Compound  Symmetry  System  Functional  Remark  Result
YOF (yttrium oxide fluoride)  P2₁/c, no. 14  O-on-F antisite  r2SCAN with HSE06 band edges  -  unpaired electron count at charge 0 1; unpaired electron count at charge -1 0.00
beta-magnesium molybdate  C2/m, no. 12  Mg-site Fe, 4i Wyckoff site with reduced coordinates (0.2, 0, 0.36)  r2SCAN with HSE06 band edges  -  unpaired electron count at charge +2 4; unpaired electron count at charge +1 5; unpaired electron count at charge 0 4; unpaired electron count at charge -1 3
chalcopyrite zinc tin antimonide  -  Sn-site Nb  r2SCAN+rVV10 with HSE06 band edges  -  unpaired electron count at charge 0 1; unpaired electron count at charge -1 2
Cu₂MgSiS₄  Pmn2₁, no. 31  Cu-site Zn  r2SCAN with HSE06 band edges  -  unpaired electron count at charge +1 0.00; unpaired electron count at charge 0 1; unpaired electron count at charge -1 0.00
SrCa₂Te₃  Immm, no. 71  Te-site vacancy, 4j site at (0.5, 0, 0.17)  r2SCAN+rVV10 with HSE06 band edges  further charges may be stable  unpaired electron count at charge +2 0.00; unpaired electron count at charge +1 1; unpaired electron count at charge 0 0.00
orthorhombic LaGaO3  Pnma  Mg on Ga's site  r2SCAN with HSE06 band edges  -  unpaired electron count at charge +1 0.00; unpaired electron count at charge 0 1; unpaired electron count at charge -1 0.00
Cu₂TiSe₃  C2/m, no. 12  H interstitial  r2SCAN with HSE06 band edges  -  unpaired electron count at charge +1 0.00; unpaired electron count at charge 0 1; unpaired electron count at charge -1 0.00
cubic scandium sesquioxide  Ia3̄, no. 206  Sc-site Zr, on the 8a site, fractional coordinates 0, 0, 0  r2SCAN with HSE06 band edges  -  unpaired electron count at charge +1 0.00; unpaired electron count at charge 0 1; unpaired electron count at charge -1 0.00